First-principles data

Within DFT-r2SCAN, Zr2CrZn [P4/mmm, tetragonal] is found to have a conventional cell volume of 70.77 Å³ and a number of formula units Z of 1.

CdZn2S3 [P63mc] was studied in Stillinger-Weber (force field), where its volume of the unit cell (Z = 2) equals 256.2 Å³.

Within DFT-r2SCAN, Sr2Au3Zn [Fmmm, orthorhombic] is found to have a volume of the unit cell of 1210 Å³ and a number of formula units Z of 8.

Zr [Ibam, orthorhombic] was studied in DFT-r2SCAN, where its unit-cell volume (12 atoms) equals 281.5 Å³.

Within DFT-r2SCAN, SmIr [Pm-3m] is found to have a unit cell volume (Z = 1) of 42.36 Å³.

Fe7Co5Ni2 [Cmmm, orthorhombic] was studied in EAM (force field), where its cell volume V (Z = 2) equals 319.7 Å³.

Rb2CuNiCl6 [P-3m1, trigonal] was studied in DFT-PBEsol (remark: doubtful), where its cell volume V (Z = 1) equals 235.5 Å³ and its volume per atom equals 23.55 Å³.

Within r2SCAN+SOC, V2PdCuS4 [P-3m1, trigonal] is found to have a volume of the unit cell of 127.4 Å³ and a number of atoms in the cell of 8.

TlVF8 [Amm2, orthorhombic] was studied in DFT-r2SCAN, where its unit cell volume equals 266.7 Å³, its number of atoms in the cell equals 20 and its volume per atom equals 13.33 Å³.

Zr5FeSn2 [I4/mcm, tetragonal] was studied in DFT-r2SCAN, where its volume of the unit cell equals 685.4 Å³, its number of formula units Z equals 4 and its volume per atom equals 21.42 Å³.

Within HSE06+D3, InGa3Te2Se2 [Cm, monoclinic] is found to have a unit-cell volume (16 atoms) of 465.5 Å³.

Within DFT-PBE, In2GaAlN4 [Cm, monoclinic] is found to have a cell volume V (16 atoms) of 215.8 Å³.